DFT results

We ran MS2 on InAl$_5$As$_3$Bi$_3$ [P3m1, no. 156] (remark: doubtful: it includes the strain energy of another functional's geometry) and found that its ΔE$_f$ is -0.15 eV atom⁻¹.
When ScAgTe$_2$ [P3m1, no. 156] is calculated with r2SCAN meta-GGA, the lowest zone-centre optic mode frequency (negative when imaginary) is 54.05 cm⁻¹.
When Nb$_2$Mo$_3$Ru$_3$ [Cmmm, no. 65] is calculated with PET-OMat-S (machine-learned potential), the cell volume per atom is 15.7 Å3/atom.
When electrons in the conduction band of Sr$_2$(O$_2$)F$_2$ [C2/m, no. 12] is calculated with HSE06 + SOC, the (S²σ/τ)_max at T = 300 K subject to abs(S) ≥ 100 μV/K is 16 ×10¹⁰ W/(m K² s).
When Sr$_2$PtZn$_3$Ge$_4$ [P$\bar{4}$m2, no. 115] is calculated with r2SCAN meta-GGA, the DOS at the Fermi level is 0.30 per eV per atom.
We ran PBEsol+DMFT at 600 K with a fixed double counting, paramagnetic on Fe3Al3Si2 [P-1] and found that its gap in the paramagnetic DMFT spectral function is 0.0 eV, its DMFT mass enhancement is 1.83, its Sommerfeld constant per formula unit calculated within DMFT is 29.7 mJ/(mol K²), its largest instantaneous local magnetic moment along one axis from DMFT is 1.78 μB and its maximum single-axis long-lived local moment of the paramagnetic phase from DMFT is 0.72 μB.
We ran rev-vdW-DF2 on Sb$_4$PSe$_7$ [P$\bar{3}$m1, no. 164] and found that its ΔE$_f$ is -0.14 eV atom⁻¹.
We ran r2SCAN meta-GGA on Hf$_5$N$_2$ [C2/c, no. 15] and found that its ΔE$_f$ is -1.16 eV atom⁻¹.
When SrNi(CN)$_4$·5H$_2$O [C2/m, no. 12] is calculated with r²SCAN+rVV10, the number of 2p electrons per nitrogen atom in filled states is 3.7, the occupied N 2p band center relative to the valence band maximum is -3.40 eV, the number of 1s electrons per hydrogen atom in filled states is 0.4 and the occupied H 1s band center relative to the valence band maximum is -7.75 eV.
We ran r²SCAN+rVV10 on FrGeH3 [Pmn21] and found that its first-neighbor distance r(Ge–H) is 1.60 Å and its first-neighbor distance r(Fr–H) is 3.25 Å.
We ran r2SCAN meta-GGA on Ni-Si-P metallic glass (27 at.% Si and 7 at.% P, balance Ni) (remark: a learned potential made the glass; some cells are partly ordered; this method failed its lab check) and found that its sum of electronic and vibrational thermal conductivities at 300 K is 5.44 W/(m K), its κ$_e$ at 300 K is 4.65 W/(m K) and its vibrational thermal conductivity at 300 K is 0.79 W/(m K).
When a-ITO (In:Sn = 70:30) is calculated with r²SCAN+rVV10 (remark: a learned potential made the glass), the harmonic phonon specific heat at 100 K is 0.162 J/(g K), the harmonic phonon specific heat at 150 K is 0.235 J/(g K), the harmonic phonon specific heat at 200 K is 0.292 J/(g K), the harmonic phonon specific heat at 250 K is 0.333 J/(g K), the harmonic phonon specific heat at 300 K is 0.363 J/(g K) and the harmonic phonon specific heat at 400 K is 0.400 J/(g K).
We ran HSE06+D3(BJ) on AgBrCl [P21/m] (+2% uniaxial strain along [010]) and found that its lowest zone-centre optic mode frequency (negative when imaginary) is 29.05 cm⁻¹.
We ran HSE06 hybrid DFT on Ba$_6$As$_2$NBr$_3$ [C2/m, no. 12] and found that its calculated bandgap is 1.78 eV.
When Sr$_2$MgRh$_4$Bi$_3$ [P$\bar{4}$m2, no. 115] is calculated with r2SCAN meta-GGA, the real dielectric function ε$_1$(633 nm) is -3.5 and the dielectric loss factor ε″ at 633 nm wavelength is 16.
We ran optB86b-vdW on ordered PbGe$_{0.75}$Sn$_{0.25}$ [Cmm2, no. 35] (+3% biaxial strain parallel to (100), zero out-of-plane strain) and found that its density of states N(E) averaged over approximately E$_F$ ± 0.2 eV is 0.323 states/eV per atom.